At the PBEsol level, PtCo<sub>2</sub>Pd (space group No. 99) (with the lattice vectors of FeCo<sub>2</sub>Pd) (remark: without LO-TO splitting) shows a top optical phonon of 313 cm⁻¹.